Computed values

We ran r²SCAN+rVV10 on trigonal Ba₂CaTe₃(10-11) in #164 (terminated by a half-occupied layer of Te, with Ba, Te and Ca beneath, from the bulk band edges) and found that its E_vac − E_VBM is 4.82 eV.
When Y3Mg2Pt3In in Amm2 is calculated with r²SCAN, the wavelength of the reflectance dip is 390 nm and the dip reflectance is 39 %.
When hexagonal IrAl₃ in #194 is calculated with r²SCAN, the plasma frequency along the a axis is 3.3 eV and the ħω_p,c is 3.6 eV.
When Ca2Pt4Ga3As in P-4m2 is calculated with r²SCAN, the volume-normalized absorption cross section of a small nanosphere in water (400–700 nm) is 25 μm²/μm³ and the volume-normalized absorption cross section of a small nanosphere in water (700–1350 nm) is 3.5 μm²/μm³.